* Ir2RhS8 (space group P-1): vdW-DF2 unit cell volume (11 atoms) 208.4 Å³
* C$_{38}$H$_{52}$N$_2$Te$_2$ (space group P$\bar{1}$): HSE06+D3 cell volume (94 atoms) 850.0 Å³, volume per atom 9.043 Å³
* LiRuGa$_2$ (space group Fm$\bar{3}$m): MS2 unit-cell volume 215.3 Å³, number of atoms in the cell 16
* AuAl (space group R-3m): SevenNet-0 (machine-learned potential) volume of the unit cell (hexagonal axes, Z = 3) 105.0 Å³
* Na$_2$BeI$_4$ (space group P2$_1$): r2SCAN meta-GGA unit-cell volume (Z = 2) 504.0 Å³
* Li$_2$AgGe (space group R$\bar{3}$m): r2SCAN meta-GGA cell volume V (hexagonal axes) 729.8 Å³, number of atoms in the cell 48, volume per atom 15.20 Å³
* Cs$_2$Ge$_2$Cl$_3$Br$_3$ (space group Cm): DFT-LDA unit cell volume 586.5 Å³, number of formula units Z 2
* VPtNi (space group Imm2): DFT (PBEsol) unit cell volume (6 atoms) 75.90 Å³, volume per atom 12.65 Å³